| formula | symmetry | case | method | result |
|---|---|---|---|---|
| Na2PtH4 | I4/mmm | temperature: 600, bands: hse06, doping: 21 | Boltzmann transport at a constant relaxation time (r2SCAN's bands fitted to HSE06's, with spin-orbit coupling) | power factor S²σ at optimal electron doping at 600 K for a relaxation time of 10 fs 9.0 μW/(cm K²); maximum n-type power factor along the best axis at 600 K (τ = 10 fs) 12.5 μW/(cm K²); n-type power factor anisotropy at 600 K (best-axis peak over worst-axis value at the same doping) 1.7; S (p-type, 10²¹ cm⁻³, 600 K, constant τ) 184 uV/K; hole conductivity effective mass at p = 10²¹ cm⁻³ and 600 K 4.66 m₀; Nv*K* (p = 10²¹ cm⁻³, T = 600 K) 0.8 |
| LiBeP | P4/nmm | temperature: 600, doping: 20 | a relaxation time of 10 fs in r2SCAN with spin-orbit coupling | power factor S²σ at optimal electron doping at 600 K for a relaxation time of 10 fs 19.6 μW/(cm K²); power factor S²σ at optimal hole doping at 600 K for a relaxation time of 10 fs 24.2 μW/(cm K²) |